compound, space group, theory, calculated Eg (nonpolar reference) [eV]
tetragonal Ti8SrBa7O24, No. 107, r2SCAN, 2.18